Calculated properties

With r²SCAN+rVV10, harmonic, we obtain for In1 Sc1 Te3 (P3m1) a zero-point energy by r2SCAN of 22.2 meV per atom and a vibrational entropy at 298 K by r2SCAN of 216.5 J/(mol K).